Computed values

At the r2SCAN+U level, tetragonal Mg4O5V in I4/m shows a formation energy per atom of -2.85 eV atom⁻¹.

According to r2SCAN meta-GGA, monoclinic In2S3 in C2/m has a distance to the convex hull of 30 meV per atom, a cohesive energy Ec of 3.47 eV atom⁻¹ and a mass density of 4.52 g/cm^3. Experiment gives In2S3 (I41/amd) a cohesive energy of 3.45 eV per atom (heats of formation). Experiment gives In2S3 (β, I41/amd) a density of 4.63 g/cm³ (300 K).

According to r2SCAN meta-GGA, cubic Al4BaLa in F-43m has a shear elastic modulus of 39.9 GPa, an E of 96.9 GPa, a Poisson ratio (ν) of 0.21, a mass density of 4.48 g/cm^3, a bulk modulus of 56.3 GPa and a universal anisotropy of 0.01.

At the r2SCAN+rVV10 level, P6/mmm TiB2(10-12) on Immm Na2PtO2(001) (remark: this method failed a lab check: work of separation) shows an interfacial work of separation of 1.37 J/m².

According to r2SCAN meta-GGA, CsCl-type AgLi has a volume-normalised absorption cross-section of a small spherical particle in water over 400–700 nm of 15 μm²/μm³ and a volume-normalised absorption cross-section of a small spherical particle in water over 700–1350 nm of 1.5 μm²/μm³.

According to r2SCAN+rVV10, orthorhombic Sc2S3(001) covered by fcc Au(100) (remark: this method failed a lab check: work of separation) has an interfacial work of separation of 0.99 J/m².

According to r2SCAN meta-GGA, Sc2HfTaC4 in P2/m has a Ta–C nearest-neighbor distance of 2.23 Å, a Hf–C nearest-neighbor distance of 2.28 Å and a Sc–C nearest-neighbor distance of 2.31 Å.

At the r2SCAN meta-GGA level, orthorhombic AsCaLi in Pnma shows an electron effective mass of 0.63 m_e.

At the r2SCAN+rVV10 level, cubic AmCl6Cs2K in Fm-3m shows an effective valence band density of states (300 K) of 1e+21 cm⁻³, a splitting between the top valence band and the next same-spin band of 0.00 eV and a ΔE to VB top of opposite spin of 1.81 eV.

According to r2SCAN meta-GGA, PdPt2Ga6 in P-3m1 has a Ga 4p electron count per atom (filled states) of 2.0 and a band center ε_4p − EF of occupied Ga states of -3.88 eV.

At the r2SCAN meta-GGA level, monoclinic C4SiV16 in C2/m shows a volume-normalised absorption cross-section of a small spherical particle in water over 400–700 nm of 11 μm²/μm³ and a volume-normalised absorption cross-section of a small spherical particle in water over 700–1350 nm of 3.7 μm²/μm³.

At the DFT (PBEsol) level, GaNbO4 in I-4 (+1% uniaxial strain along [110]) shows a frequency of the lowest Γ-point optical mode (negative values denote imaginary frequencies) of 28.44 cm-1, a direction-averaged optical dielectric constant of 2.461 and an isotropically averaged refractive index n(λ → ∞) of 1.569.